r2SCAN meta-GGA run on V₃Cr₄ (space group No. 160) finished: volume of the unit cell (hexagonal axes) = 252.4 Å³, number of formula units Z = 3, volume per atom = 12.02 Å³